First-principles data

1. KLi2LuO3 in P3m1: r2SCAN theoretical density 5.09 g/cm³, E_hull (compound itself excluded from the hull) 133 meV/atom, E_coh per atom 4.85 eV/atom
2. ruthenium monoaluminide (RuAl) in P2_13, #198: PBEsol theoretical density 7.748 g/cm³, mean NN distance 2.448 angstrom, lattice constant a 4.788 angstrom, average Ru-site bond length (7 nearest neighbors) 2.568 angstrom [experiment: RuAl (B2, Pm-3m): density 7.95 g/cm³]
3. Hg2MgS4Zn in Pmn2_1, #31: r2SCAN theoretical density 5.49 g/cm³, E_hull (compound itself excluded from the hull) 33 meV/atom, E_coh per atom 2.74 eV/atom
4. H4Li2Ni in Cmce, #64: r2SCAN theoretical density 2.28 g/cm³, E_hull (compound itself excluded from the hull) 47 meV/atom, E_coh per atom 2.75 eV/atom
5. BeIn2Te4 in I-42m, #121: r2SCAN+rVV10 theoretical density 5.51 g/cm³, E_hull (compound itself excluded from the hull) -5 meV/atom, E_coh per atom 3.17 eV/atom
6. C2CuN2Tl in P2_1/c, #14: r2SCAN theoretical density 4.82 g/cm³, E_hull (compound itself excluded from the hull) 258 meV/atom, E_coh per atom 4.88 eV/atom
7. As2CsTc2 in I4/mmm, #139: r2SCAN theoretical density 6.61 g/cm³, E_hull (compound itself excluded from the hull) 81 meV/atom, E_coh per atom 4.16 eV/atom, total DOS at the Fermi energy 0.49 per eV per atom
8. pyrochlore lead titanium oxide: r2SCAN+U theoretical density 7.46 g/cm³, E_hull (compound itself excluded from the hull) 200 meV/atom, total DOS at the Fermi energy 0.41 per eV per atom [experiment: PbTiO3 (P4mm): density 7.9 g/cm³ (single crystal)]